First-principles data

half-Heusler CoHfSb (space group F-43m, no. 216) by vdW-DF2 -> cell volume V 239.8 Å³, number of formula units Z 4
tetragonal Hf2Zn (space group I4/mmm, no. 139) by DFT (r2SCAN) -> cell volume (Z = 2) 117.1 Å³
Ti4Rh4Sb3As (space group P-43m) by hybrid DFT (HSE06) -> conventional cell volume 217.1 Å³, number of atoms in the cell 12
triclinic F6FeGe2 (space group P-1, no. 2) by r²SCAN+rVV10 -> volume of the conventional unit cell 133.4 Å³, number of atoms in the cell 9
MgScRhPt (space group F-43m) by DFT (PBEsol) -> unit-cell volume (16 atoms) 252.3 Å³, volume per atom 15.77 Å³
Ti4OTe9I4 (space group C2/c) by r²SCAN+rVV10 -> conventional cell volume 2254 Å³, number of atoms in the cell 72
trigonal AlGa2N3 (space group P3m1, no. 156) by CHGNet 0.3.0 (machine-learned potential) -> volume of the unit cell (6 atoms) 68.02 Å³
triclinic CoCu4S7SiSn (space group P1, no. 1) by DFT (r2SCAN) (remark: not the ground state) -> cell volume V (Z = 1) 259.3 Å³